Calculated properties

r2SCAN gives Ni$_{3}$Ca$_{2}$N$_{2}$ (Cmce) a unit-cell volume (28 atoms) of 432.6 Å³.
HSE12s predicts that ScZnAlSn (Pmmm) has a unit cell volume of 75.90 Å³ and a number of formula units Z of 1.
PBE predicts that periclase (MgO) has a conventional cell volume of 77.08 Å³ and a number of formula units Z of 4.
optB88-vdW predicts that CsN$_{3}$ (R$\bar{3}$m) has a cell volume (hexagonal axes) of 320.8 Å³ and a number of atoms in the cell of 12.
r2SCAN gives BaPtGe (Pnma) a unit cell volume (12 atoms) of 329.0 Å³.
LAK gives AuSrSi$_{3}$ (I4mm) a cell volume (10 atoms) of 196.0 Å³.
PBEsol predicts that cubic GeTe (Fm$\bar{3}$m) has a unit-cell volume of 205.8 Å³ and a number of atoms in the cell of 8.
r2SCAN predicts that Lu$_{2}$SrH$_{4}$O$_{2}$ (P$\bar{3}$m1) has a unit cell volume of 115.3 Å³ and a number of formula units Z of 1.
PBEsol gives Ga$_{6}$PAs$_{5}$ (C222) a conventional cell volume of 532.9 Å³ and a number of formula units Z of 2.
r2SCAN gives NiMoZrHf (F$\bar{4}$3m) a cell volume of 273.9 Å³, a number of formula units Z of 4 and a volume per atom of 17.12 Å³.
r²SCAN+U gives Ti$_{2}$LiO$_{4}$ (P$\bar{1}$) a cell volume V (14 atoms) of 149.9 Å³ and a volume per atom of 10.71 Å³.
SevenNet-l3i5 (machine-learned potential) gives HfZrO4 (Pc) a conventional cell volume (12 atoms) of 138.7 Å³.